Computed values

Task: estimate the DFT (LDA) result for the Mn_Si defect in orthorhombic nickel monosilicide (Pmmn, No. 59) (1 in 16) (remark: doubtful: it includes the strain energy of another functional's geometry).
Answer: substitution energy 1.43 eV

Task: estimate the PBEsol0 result for rhombohedral RbLuO2 (R-3m, No. 166) (on the lattice of RbScO2).
Answer: calculated band gap 5.58 eV

Q: What does r²SCAN and r²SCAN+rVV10 give for hexagonal BaAgSb (P63/mmc, No. 194)?
A: The static dielectric constant is 19.7.

Q: What does DFT-r2SCAN give for HfFeNi4 (F-43m)?
A: The site moments (Hf) is -0.18 μB, the site moments (Fe) is 3.23 μB and the site moments (Ni) is 0.42 μB.